First-principles data

## BaSr2PbO5 (Immm)
r2SCAN meta-GGA results
mean electron mass: 0.45 m_e

## Tm2O3 (Ia-3)
r2SCAN meta-GGA results
mean electron mass: 0.48 m_e

## C3H6IN3S2 (C2/c)
r²SCAN+rVV10 results
mean electron mass: 4.60 m_e

## tetradymite-type Bi2Se2Te
rev-vdW-DF2 results
mean electron mass: 0.12 m_e

## Rb3AsBr6 (P21/c)
r²SCAN+rVV10 results
mean electron mass: 1.90 m_e

## V2Cl3F (C2/m)
r²SCAN+U+rVV10 results
mean electron mass: 6.80 m_e

## CuAuSe4 (P2_1/m)
r2SCAN meta-GGA results
mean electron mass: 0.35 m_e

## MnSnI4 (C2/m)
r²SCAN+U+rVV10 results
mean electron mass: 0.52 m_e

## Cs3TlF6 (I4/mmm)
r2SCAN meta-GGA results
mean electron mass: 0.69 m_e

## calcite-type InBO3, uniaxial [1-100] strain of +2%, laterally clamped
GLLB-SC results
mean electron mass: 0.45 m_e

## KBaBi (P6_3/mmc)
r²SCAN+rVV10 results
mean electron mass: 0.17 m_e

## BaGeF4 (P4/nmm)
r²SCAN+rVV10 results
mean electron mass: 0.74 m_e

## NiTcI6 (P-31m)
r²SCAN+U+rVV10 results
mean electron mass: 1.80 m_e

## MoO2Cl2 (Pmm2)
r²SCAN+rVV10 results
mean electron mass: 3.50 m_e

## RaGdSi4N7 (P6_3mc)
r2SCAN meta-GGA results
mean electron mass: 0.48 m_e

## Sr2Co2O5 (C2)
r²SCAN+U results
mean electron mass: 21.00 m_e

## CsBaBi (P4/nmm), at 3 GPa
GLLB-SC results
mean electron mass: 0.95 m_e

## HgTa2O6 (Imm2)
HSE06 hybrid DFT results
mean electron mass: 0.58 m_e

## Na3PrCl6 (R3)
r²SCAN+rVV10 results
mean electron mass: 4.50 m_e

## Ag2ZnCl4 (I-42m)
EV93 results
mean electron mass: 0.42 m_e

## La2PdS3 (C2/c)
r²SCAN+rVV10 results
mean electron mass: 0.34 m_e

## BaMn2V2O8 (R-3)
r²SCAN+U results
mean electron mass: 6.10 m_e

## anorpiment (As2S3) (P-1)
r²SCAN+rVV10 results
mean electron mass: 0.94 m_e

## Pb2Ge2SeSTe2 (Pm)
N12 results
mean electron mass: 0.31 m_e